DFT results

With r2SCAN meta-GGA, we obtain for Hg3ZnSTe3 (R3m, No. 160) ((11-20) biaxial strain, ε = -1.2%) a lattice parameter c of 10.75 Å, a crystallographic density Dx of 7.320 g/cm^3, an avg. NN distance rNN of 2.567 Å, a minimum distance from S to its nearest neighbors of 2.318 Å, a d_max from S to its first coordination shell of 2.928 Å and a lattice strain perpendicular to the (11-20) planes of 1.025 %.
With r2SCAN meta-GGA, we obtain for ScAlPAs (R3m, No. 160) ((11-20) biaxial strain, ε = +0.5%) a lattice parameter c of 40.95 Å, a crystallographic density Dx of 3.006 g/cm^3, an avg. NN distance rNN of 2.476 Å, a minimum distance from P to its nearest neighbors of 2.381 Å, a d_max from P to its first coordination shell of 2.583 Å and a lattice strain perpendicular to the (11-20) planes of -0.450 %.
Calculations on Cs2YbCl4 (I4/mmm, No. 139) ((001) biaxial strain, ε = -0.75%) with DFT (PBEsol) yield a lattice parameter c of 17.06 Å, a crystallographic density Dx of 4.136 g/cm^3, an avg. NN distance rNN of 2.857 Å and a lattice strain perpendicular to the (001) planes of 0.347 %.
Calculations on PoSe2 (R-3m) (+1% uniaxial strain along [1-100]) with r2SCAN+rVV10 yield a lattice parameter c of 37.18 Å, a crystallographic density Dx of 6.855 g/cm^3, an avg. NN distance rNN of 2.887 Å, a minimum distance from Se to its nearest neighbors of 2.886 Å, a d_max from Se to its first coordination shell of 2.893 Å and an avg. transverse strain εT of -0.267 %.